{"compound": "amorphous Ti75La25 oxide", "method": "r²SCAN+rVV10", "remark": "a learned potential made the glass; this method failed its lab check; its conductivities tend to be low", "Allen–Feldman κ at 100 K [W m-1 K-1]": 0.447, "Allen–Feldman κ at 150 K [W m-1 K-1]": 0.641, "Allen–Feldman κ at 200 K [W m-1 K-1]": 0.784, "Allen–Feldman κ at 250 K [W m-1 K-1]": 0.886, "Allen–Feldman κ at 400 K [W m-1 K-1]": 1.05, "Allen–Feldman κ at 500 K [W m-1 K-1]": 1.10}
{"compound": "CaAl2O4-II (001) surface", "system": "terminated by 2 O, with O beneath", "method": "r2SCAN", "occupied surface-state energy referenced to the valence band top [eV]": 1.12, "offset of the empty surface band minimum below the bulk CBM [eV]": 0.29, "isotropic part of the surface stress tensor (positive for tension) [N/m]": -1.2}
{"compound": "Fe1 In1 Na2 O4", "space_group": "P2/m", "method": "r²SCAN+U", "splitting between the top valence band and the next same-spin band [eV]": 0.22}
{"compound": "Re2 Tb1", "space_group": "P6_3/mmc", "method": "r2SCAN", "plasma frequency ω_p [eV]": 3.88, "root mean square (RMS) electron velocity on the Fermi surface [×10⁵ m/s]": 3.84, "interconnect figure of merit ρλ [×10⁻¹⁶ Ω m²]": 14.0, "smallest intraband plasma frequency [eV]": 3.80, "highest plasma frequency ω_p in any direction [eV]": 4.04, "best-axis ρλ [×10⁻¹⁶ Ω m²]": 12.4}
{"compound": "Ca3TeO6", "space_group": "P21/c", "method": "r2SCAN", "11 component of the elastic stiffness tensor in Voigt notation [GPa]": 213, "12 component of the elastic stiffness tensor in Voigt notation [GPa]": 94.7, "13 component of the elastic stiffness tensor in Voigt notation [GPa]": 71.0, "22 component of the elastic stiffness tensor in Voigt notation [GPa]": 238, "23 component of the elastic stiffness tensor in Voigt notation [GPa]": 69.2, "33 component of the elastic stiffness tensor in Voigt notation [GPa]": 214}
{"compound": "S2 Zr1", "space_group": "R-3m", "system": "at 300 K", "method": "r²SCAN+rVV10", "median speed of heat-carrying phonons along the lowest-κ direction [km s⁻¹]": 1.9, "median lifetime of phonons carrying heat along the worst-conducting direction [ps]": 42}
{"compound": "O3 Tc1", "space_group": "P6/mmm", "method": "r2SCAN", "remark": "the magnetic order is undecided", "maximum local magnetic moment [μB]": 0.18, "J_s [T]": 0.08, "abs((N_↑ − N_↓)/(N_↑ + N_↓)) at E_F [%]": 69, "energy by which FM order is favored over the best competing order [meV per magnetic atom]": -1}
{"compound": "C1 Ir2 Sr3", "space_group": "C2/c", "method": "r2SCAN", "lightness (L*)": 69, "CIELAB red-green coordinate a*": 2, "colour coordinate b*": 1, "colour coordinate C* (CIELAB)": 2}
{"compound": "Al1 In1 Sb2", "space_group": "Cmmm", "method": "PET-OMAD-S (machine-learned potential)", "heat of formation [eV per atom]": 0.1}
{"compound": "Fe1 Rh9 Ta2", "space_group": "P4/mmm", "method": "r²SCAN + spin-orbit coupling", "μ₀M_spin [T]": 0.27}
{"compound": "Ho5 Sb3", "space_group": "P6_3/mcm", "method": "r²SCAN+rVV10", "non-4f contribution to the total magnetic moment [μB per formula unit]": 0.81, "magnetisation excluding the 4f contribution [T]": 0.044, "Fermi-level spin polarization in percent (4f moments excluded)": -12}
{"compound": "Au1 La1 Rh1", "space_group": "Pmma", "method": "r2SCAN", "number of electrons in occupied 5d states per Au atom": 9.6, "band center ε_5d − E_F of occupied Au states [eV]": -4.71}
{"compound": "C4H3N3", "space_group": "Pc", "method": "r²SCAN+D3(BJ)-ATM", "remark": "doubtful", "m_e* [m₀]": 3.59}
{"compound": "Co1 Ga4 Ni1 Y2", "space_group": "Amm2", "method": "r2SCAN", "ρλ along the worst axis [×10⁻¹⁶ Ω m²]": 31.1}
{"compound": "Ag4 Bi1 Mg1", "space_group": "F-43m", "method": "r2SCAN", "density of states at the Fermi level [per eV per atom]": 0.40}
{"compound": "Ga2AsP(001) (P-4m2) [zincblende (100)] with a CuSbS2(001) (Pnma) overlayer", "method": "r²SCAN+rVV10", "work of separation [J/m²]": 0.87, "smallest cross-interface atomic separation [Å]": 2.23, "interface dipole Δ [eV]": -0.24}
{"compound": "I41md NbP(103) on R-3m RbSmS2(10-14)", "method": "r²SCAN+rVV10", "smallest cross-interface atomic separation [Å]": 2.20, "interface dipole Δ [eV]": 1.55}
{"compound": "Cu3 Mg1 Ni2 (0001) surface", "space_group": "R-3m", "system": "12.5 Å film", "method": "r²SCAN+rVV10", "remark": "doubtful", "N(E) within ~0.2 eV of E_F [states/eV per atom]": 0.712}
{"compound": "YF3(010) (Pnma)/HfS3(001) (P2_1/m) stack", "method": "r²SCAN+rVV10 with HSE06 band edges", "valence band offset ΔE_v (positive if lower in HfS3) [eV]": -3.96, "conduction band offset ΔE_c (positive if lower in HfS3) [eV]": 4.41}
{"compound": "Nb3S5", "space_group": "P1", "system": "(21-2) surface, ending in 5 S over 5 Nb", "method": "r2SCAN", "vacuum work function [eV]": 6.0}
{"compound": "Fr1 La1 O8 Se2", "space_group": "P-3", "method": "r2SCAN", "number of electrons in occupied 2p states per O atom": 4.8, "O 2p-band center vs. VBM (occupied states) [eV]": -1.76}
{"compound": "Mn1 Ta8", "space_group": "I4/mmm", "method": "r2SCAN", "absorption cross section per unit volume of a small sphere in water from 400 to 700 nm [μm²/μm³]": 16, "absorption cross section per unit volume of a small sphere in water from 700 to 1350 nm [μm²/μm³]": 4.5}
{"compound": "Bi1 Rb3 Se6 Y2", "space_group": "C2/m", "method": "r²SCAN+rVV10", "heat of formation [eV per atom]": -1.7}
{"compound": "In1 Ni1 Sn1", "space_group": "I4/mmm", "method": "vdW-DF3-opt1", "calculated bandgap energy [eV]": 0.0}